ZrRu (110) [Pm-3m]/CaO (100) [Fm-3m] junction
functional: r2SCAN+rVV10
shortest distance across the interface: 2.27 Å
interface dipole potential: 2.95 eV

potassium cuprate(III) (KCuO₂), film with its surfaces parallel to the (100) planes, thickness of about 9 Å, with substitution of the outermost K by Rb
functional: HSE06
electron affinity: 2.12 eV

NiRh2In3 (P-3m1)
functional: r2SCAN
real permittivity ε′ at 633 nm: -1.6
dielectric loss factor ε″ at 633 nm wavelength: 12

PdGaSn₃ (No. 12)
functional: r2SCAN
DOS at E_F with SOC: 0.31 per eV per atom

Rb2ThI4Br2 (C2/m)
functional: r2SCAN+rVV10 shifted to the HSE06 gap
zero-frequency electronic refractive index: 1.93
clamped-ion dielectric permittivity ε(∞): 3.72
refractive index at 589 nm: 2.00
optical anisotropy Δn in the long-wavelength limit: 0.058
optical birefringence at 589 nm: 0.073
V-number: 19

Cu2ZrIn (P63/mmc)
functional: r2SCAN
color coordinate L*: 78
redness (a*): 1
b* coordinate in CIELAB colour space: 6
C*: 6

CdGeAsP (No. 24), Cd-site Li
functional: DD-RSH-CAM
charge-state transition level (0/-) referenced to the VBM: 0.02 eV
charge-state transition level (0/-) under the CBM: 1.08 eV

wurtzite CdS (P63mc)
functional: DD-RSH-CAM
theoretical band gap energy E_g from DD-RSH-CAM: 2.87 eV
measured: band gap = 2.4 eV (greenockite)